Computed values

monoclinic Nb2SiO7 in C2/c, monoclinic by r²SCAN+rVV10 → unit cell volume (40 atoms) 480.4 Å³